Simulation summary

At the r2SCAN+U level, Cu3MgCo4O12 in Im-3 shows a states at Fermi level of 0.36 per eV per atom, an unenhanced Sommerfeld coefficient of 16.8 mJ/(mol K²) and a density of 6.11 g/cm³.
At the r2SCAN meta-GGA level, Sm2InGe2 in P4/mbm shows a states at Fermi level of 0.42 per eV per atom, an unenhanced Sommerfeld coefficient of 4.95 mJ/(mol K²) and a density of 7.81 g/cm³.
At the r2SCAN+rVV10 level, PrYb3S6 in P21/m shows a states at Fermi level of 0.51 per eV per atom, an unenhanced Sommerfeld coefficient of 12.1 mJ/(mol K²), a density of 6.19 g/cm³ and a net moment without the 4f moments of Pr of 0.00 μB per formula unit.
At the r2SCAN meta-GGA level, melt-quenched amorphous Ni54Ti27Zr19 (remark: a learned potential made the glass) shows a states at Fermi level of 0.84 per eV per atom and a bare Sommerfeld coefficient of 2.4 ×10⁻⁴ k_B/K per atom.
According to r2SCAN meta-GGA, melt-quenched amorphous Ni63W20B17 (remark: a learned potential made the glass) has a states at Fermi level of 0.74 per eV per atom and a bare Sommerfeld coefficient of 2.0 ×10⁻⁴ k_B/K per atom.
At the r2SCAN meta-GGA level, glassy W64N36 (remark: a learned potential made the glass) shows a states at Fermi level of 0.41 per eV per atom and a bare Sommerfeld coefficient of 1.17 ×10⁻⁴ k_B/K per atom.
At the r2SCAN meta-GGA level, amorphous Ca70Mg30 (remark: a learned potential made the glass) shows a states at Fermi level of 0.96 per eV per atom and a bare Sommerfeld coefficient of 2.8 ×10⁻⁴ k_B/K per atom.
At the r2SCAN meta-GGA level, glassy Zr51B20Si15P14 (remark: a learned potential made the glass) shows a states at Fermi level of 0.48 per eV per atom and a bare Sommerfeld coefficient of 1.3 ×10⁻⁴ k_B/K per atom.
According to r2SCAN+U, AgNiPd2O6 in C2/m has a states at Fermi level of 0.04 per eV per atom, an unenhanced Sommerfeld coefficient of 0.9 mJ/(mol K²) and a density of 6.00 g/cm³.
According to r2SCAN meta-GGA, amorphous Zr56P25Ir14Si5 (remark: a learned potential made the glass) has a states at Fermi level of 0.60 per eV per atom and a bare Sommerfeld coefficient of 1.7 ×10⁻⁴ k_B/K per atom.
At the r2SCAN meta-GGA level, amorphous Ta80P20 (remark: a learned potential made the glass) shows a states at Fermi level of 0.60 per eV per atom and a bare Sommerfeld coefficient of 1.7 ×10⁻⁴ k_B/K per atom.
According to r2SCAN meta-GGA, melt-quenched amorphous Cu74Y26 (remark: a learned potential made the glass) has a states at Fermi level of 0.50 per eV per atom and a bare Sommerfeld coefficient of 1.4 ×10⁻⁴ k_B/K per atom.
According to r2SCAN meta-GGA, glassy N42W41Si17 (remark: a learned potential made the glass) has a states at Fermi level of 0.28 per eV per atom and a bare Sommerfeld coefficient of 0.79 ×10⁻⁴ k_B/K per atom.
At the r2SCAN meta-GGA level, melt-quenched amorphous Ni57.5Nb42.5 (remark: a learned potential made the glass) shows a states at Fermi level of 0.87 per eV per atom and a bare Sommerfeld coefficient of 2.4 ×10⁻⁴ k_B/K per atom.
According to r2SCAN meta-GGA, melt-quenched amorphous Ni63Ti21P16 (remark: a learned potential made the glass) has a states at Fermi level of 0.67 per eV per atom and a bare Sommerfeld coefficient of 1.9 ×10⁻⁴ k_B/K per atom.
According to r2SCAN meta-GGA, melt-quenched amorphous La50Ni44P6 (remark: a learned potential made the glass) has a states at Fermi level of 0.78 per eV per atom and a bare Sommerfeld coefficient of 2.2 ×10⁻⁴ k_B/K per atom.
At the r2SCAN meta-GGA level, melt-quenched amorphous Ta0.7C0.3 (remark: a learned potential made the glass) shows a states at Fermi level of 0.46 per eV per atom and a bare Sommerfeld coefficient of 1.3 ×10⁻⁴ k_B/K per atom.
At the r2SCAN meta-GGA level, glassy Cu68N32 (remark: a learned potential made the glass) shows a states at Fermi level of 0.46 per eV per atom and a bare Sommerfeld coefficient of 1.3 ×10⁻⁴ k_B/K per atom.
According to r2SCAN meta-GGA, melt-quenched amorphous Ta74Si26 (remark: a learned potential made the glass) has a states at Fermi level of 0.56 per eV per atom and a bare Sommerfeld coefficient of 1.6 ×10⁻⁴ k_B/K per atom.
According to r2SCAN+U, CaCu3Co4O12 in Im-3 has a states at Fermi level of 0.39 per eV per atom, an unenhanced Sommerfeld coefficient of 18.2 mJ/(mol K²) and a density of 6.14 g/cm³.
At the r2SCAN meta-GGA level, melt-quenched amorphous Ni0.5Ti0.5 (remark: a learned potential made the glass) shows a states at Fermi level of 0.87 per eV per atom and a bare Sommerfeld coefficient of 2.5 ×10⁻⁴ k_B/K per atom.
At the r2SCAN meta-GGA level, SmGa in Cmcm shows a states at Fermi level of 0.68 per eV per atom, an unenhanced Sommerfeld coefficient of 3.20 mJ/(mol K²), a density of 7.22 g/cm³ and a net moment without 4f moments of 0.29 μB per formula unit.
At the r2SCAN meta-GGA level, amorphous Mg70Zn27Ag3 (remark: a learned potential made the glass) shows a states at Fermi level of 0.35 per eV per atom and a bare Sommerfeld coefficient of 0.99 ×10⁻⁴ k_B/K per atom.
At the r2SCAN meta-GGA level, melt-quenched amorphous Mg40B21Ti21Zr18 (remark: a learned potential made the glass; the alloy has partly unmixed) shows a states at Fermi level of 0.67 per eV per atom and a bare Sommerfeld coefficient of 1.9 ×10⁻⁴ k_B/K per atom.